{"formula": "MgCdGe2As4", "sg": "I-4", "case": "interstitial H, in the growth that favours it most", "xc": "r2SCAN+rVV10 with HSE06 band edges", "formation energy with Fermi level at valence band top (charge +1) [eV]": 0.92, "formation energy with Fermi level at valence band top (charge -1) [eV]": 2.69}